formula, symmetry, method, result
MgCdS2, Cm, HSE06, volume of the conventional unit cell (32 atoms) 770.1 Å³
Mo4Ag3O12, Im-3, SevenNet-0 (machine-learned potential), volume of the conventional unit cell (38 atoms) 481.2 Å³